First-principles data

| crystal | symmetry | case | method | remark | result |
|---|---|---|---|---|---|
| monoclinic HfO2 | P21/c | Nb on Hf's site next to a vacancy of Hf | HSE06 hybrid DFT | the host may rearrange around Nb_Hf–v_Hf(0); Nb_Hf–v_Hf can rearrange into a lower defect | metastable transition level above valence band (0/-1) 1.96 eV; metastable transition level below conduction band (0/-1) 3.73 eV |
| MgO | Fm-3m | Ga on Mg's site next to Ga on Mg's site | HSE06 hybrid DFT | - | metastable transition level above valence band (+2/+1) 5.49 eV; metastable transition level below conduction band (+2/+1) 1.05 eV; metastable transition level above valence band (+1/0) 5.02 eV; metastable transition level below conduction band (+1/0) 1.52 eV; metastable transition level above valence band (0/-1) 6.13 eV; metastable transition level below conduction band (0/-1) 0.41 eV |
| HfZrO4 | Pc | vacancy of O next to a vacancy of O, an ordered alloy | r2SCAN meta-GGA | - | metastable transition level above valence band (+4/+3) 2.95 eV; metastable transition level above valence band (+3/+2) 2.84 eV; metastable transition level above valence band (0/-1) 4.13 eV; metastable transition level above valence band (-1/-2) 4.13 eV; metastable transition level above valence band (-2/-3) 4.52 eV; metastable transition level above valence band (-3/-4) 4.39 eV |
| sphalerite ZnTe | - | Te vacancy defect paired with P substituting for Te | r2SCAN meta-GGA | P_Te–v_Te can rearrange into a lower defect | metastable transition level above valence band (+1/0) 1.47 eV |
| m-ZrO$_{2}$ | - | Zr vacancy defect paired with Ge substituting for Zr | r2SCAN meta-GGA | Ge_Zr–v_Zr(-6) may not be converged | metastable transition level above valence band (-5/-6) 3.64 eV |
| cubic Sc$_{2}$O$_{3}$ | - | Mg substituting for Sc paired with Mg substituting for Sc | r2SCAN meta-GGA | - | metastable transition level above valence band (0/-1) 0.55 eV; metastable transition level above valence band (-1/-2) 0.52 eV |